Compound	Symmetry	Method	HSE06+SOC band gap of the bands used [eV]
MgCd3Se4	P-43m	r²SCAN's bands fitted to HSE06's (with spin-orbit coupling)	1.90